## alpha′-NaV$_{2}$O$_{5}$
r2SCAN+U results
d$_{NN}$(V–O): 1.61 Å
d$_{NN}$(Na–O): 2.44 Å

## Ca2Ag9Sn (space group R-3m)
r²SCAN results
nearest-neighbour Ag–Ag distance: 2.78 Å
d$_{NN}$(Ca–Ag): 3.13 Å
d$_{NN}$(Ag–Sn): 3.25 Å

## tetragonal Co$_{2}$Ni$_{3}$ (space group I4/mmm)
r²SCAN results
nearest-neighbour Co–Co distance: 2.44 Å
nearest-neighbour Ni–Ni distance: 2.44 Å

## monoclinic RbAgRuCl$_{6}$ (space group C2)
r2SCAN+rVV10 results
d$_{NN}$(Ru–Cl): 2.31 Å
d$_{NN}$(Ag–Cl): 2.59 Å
d$_{NN}$(Rb–Cl): 3.24 Å

## tetragonal LaPtAlN (space group P4/nmm)
r²SCAN results
d$_{NN}$(Al–N): 1.86 Å
d$_{NN}$(La–N): 2.37 Å
d$_{NN}$(Pt–Al): 2.46 Å

## CeCoAl4 (space group Pmma)
r²SCAN results
d$_{NN}$(Co–Al): 2.30 Å
d$_{NN}$(Ce–Co): 2.94 Å

## orthorhombic IrCu$_{4}$Zn$_{3}$ (space group Immm)
r²SCAN results
d$_{NN}$(Cu–Zn): 2.49 Å
nearest-neighbour Cu–Cu distance: 2.57 Å
d$_{NN}$(Ir–Zn): 2.58 Å